First-principles data

## orthorhombic Ba2Bi2Ca [Cmc2_1]
r2SCAN+rVV10 and r2SCAN results
peak electromechanical coupling k² of the shear thickness mode: 3.8 %
thin-film piezo coefficient e31f (max.): 0.39 C/m²
(e31,f²/ε)_max: 1.1 GPa

## ullmannite-type BiIrTe
r²SCAN results
peak electromechanical coupling k² of the shear thickness mode: 0.1 %
thin-film piezo coefficient e31f (max.): 0.16 C/m²
(e31,f²/ε)_max: 0.1 GPa

## tetragonal ordered Cd0.5Zn0.5Te [P-4m2]
r2SCAN+rVV10 and r2SCAN results
peak electromechanical coupling k² of the shear thickness mode: 0.1 %
thin-film piezo coefficient e31f (max.): 0.04 C/m²
(e31,f²/ε)_max: 0 GPa

## tetragonal BeP4Si2Zn [I-4]
r²SCAN results
peak electromechanical coupling k² of the shear thickness mode: 0.2 %
thin-film piezo coefficient e31f (max.): 0.11 C/m²
(e31,f²/ε)_max: 0.1 GPa

## tetragonal AsNiO4 [I4_1md]
r2SCAN+U and HSE06 results
peak electromechanical coupling k² of the shear thickness mode: 5.5 %
thin-film piezo coefficient e31f (max.): 1.46 C/m²
(e31,f²/ε)_max: 13.0 GPa